crystal; symmetry; system; theory; MFA Curie temperature from a fit to different magnetic orderings [K]
rhombohedral ordered NiBr₀.₅Cl₁.₅; R3̄m; transition: Curie; r²SCAN+U fit to orders, mean field; 59